DFT results

Formula & Space group & Functional & Result \\
\hline
intermetallic CaYPt & Pnma & r²SCAN & field gradient Vzz (Ca) -0.56 ×10²¹ V/m²; field gradient's asymmetry (Ca) 0.02; quadrupole coupling size (Ca) 0.553 MHz; highest NQR line (Ca) 0.118 MHz; field gradient Vzz (Y) 2.12 ×10²¹ V/m²; field gradient's asymmetry (Y) 0.83 \\
CrVO4-type VInO$_4$ & - & r²SCAN & field gradient Vzz (In) 5.18 ×10²¹ V/m²; field gradient's asymmetry (In) 0.03; quadrupole coupling size (In) 96.7 MHz; highest NQR line (In) 16.1 MHz; field gradient Vzz (V) -0.94 ×10²¹ V/m²; field gradient's asymmetry (V) 0.19 \\
gadolinium osmium germanide (Gd$_3$Os$_4$Ge$_{13}$) & Pm$\bar{3}$n & r²SCAN & field gradient Vzz (Gd) 19.7 ×10²¹ V/m²; field gradient's asymmetry (Gd) 0.00; quadrupole coupling size (Gd) 605 MHz; highest NQR line (Gd) 302 MHz \\
intermetallic La$_2$CuAg & Pmc2$_1$ & r²SCAN & field gradient Vzz (Cu) -4.44 ×10²¹ V/m²; field gradient's asymmetry (Cu) 0.28; quadrupole coupling size (Cu) 23.6 MHz; highest NQR line (Cu) 12.0 MHz; field gradient Vzz (Ag) -10.9 ×10²¹ V/m²; field gradient's asymmetry (Ag) 0.25 \\